DFT results

HoP5 (space group P21/m), at 300 K by r2SCAN => lattice thermal conductivity within one 100 nm grain (a) 3.3 W/(m K), lattice thermal conductivity within one 100 nm grain (b) 5.2 W/(m K), lattice thermal conductivity within one 100 nm grain (c) 4.0 W/(m K)
SrHfTe3 (space group C2/m), at 600 K by r2SCAN+rVV10 => lattice thermal conductivity within one 100 nm grain (a) 0.93 W/(m K), lattice thermal conductivity within one 100 nm grain (b) 0.83 W/(m K), lattice thermal conductivity within one 100 nm grain (c) 0.61 W/(m K)
monoclinic CrFeY2O6 (space group P2_1/c), at T = 600 K by r2SCAN+U => lattice thermal conductivity within one 100 nm grain (a) 2.7 W/(m K), lattice thermal conductivity within one 100 nm grain (b) 2.7 W/(m K), lattice thermal conductivity within one 100 nm grain (c) 2.8 W/(m K)
trirutile lithium hexafluorogermanate, at T = 300 K by r2SCAN => lattice thermal conductivity within one 100 nm grain (a) 3.5 W/(m K), lattice thermal conductivity within one 100 nm grain (b) 3.5 W/(m K), lattice thermal conductivity within one 100 nm grain (c) 2.4 W/(m K)